Computed values

Cu2Ti3O8 (C2/m), at 300 K by r²SCAN => a-axis lattice thermal conductivity 2.3 W/mK, κ_lat (b axis) 3.3 W/mK, lattice part of the thermal conductivity along c 3.2 W/mK